Computed values

Crystal	Space group	Functional	Remark	Result
HfSi	Fm-3m	MACE-MPA-0 (machine-learned potential)	-	cell volume (Z = 4) 152.0 Å³
rhombohedral Ba4CaTe5 (barium calcium telluride)	R-3m, no. 166	r²SCAN+D3(BJ)	-	unit-cell volume (hexagonal axes) 1224 Å³; number of formula units Z 3
orthorhombic Bi2O2S	Pnnm, no. 58	r2SCAN	-	cell volume V 180.5 Å³; number of atoms in the cell 10; volume per atom 18.05 Å³
trigonal HgZnS2 (mercury zinc sulfide)	P3m1, no. 156	MACE-MPA-0+D3(BJ) (machine-learned potential)	-	unit cell volume 90.06 Å³; number of formula units Z 1; volume per atom 22.52 Å³
Fe3P	I-4	LDA	-	unit cell volume (Z = 8) 328.0 Å³
monoclinic Ag2Te2S	C2/m, no. 12	r²SCAN+rVV10	-	volume of the conventional unit cell 535.0 Å³; number of formula units Z 4
rhombohedral LuGa2AlO6 (lutetium gallium aluminum oxide)	R3, no. 146	MACE-MPA-0+D3(BJ) (machine-learned potential)	-	cell volume (hexagonal axes) 310.0 Å³; number of formula units Z 3
cubic KNa3I4 (potassium sodium iodide)	Pm-3m, no. 221	PBEsol	-	cell volume V 285.4 Å³; number of formula units Z 1
trigonal Ru-Co-Ag compound RuCo6Ag3	P3m1, no. 156	HSE06	doubtful	volume of the conventional unit cell (10 atoms) 143.6 Å³
cubic Mn-Zr-Al compound MnZr2Al	Fm-3m, no. 225	PBE	-	cell volume (Z = 4) 285.7 Å³
Na3Fe4O8	P-4	r2SCAN	-	volume of the unit cell 202.5 Å³; number of formula units Z 1
trigonal SnPtS4 (tin platinum sulfide)	P3m1, no. 156	r²SCAN+rVV10	-	unit-cell volume (6 atoms) 127.0 Å³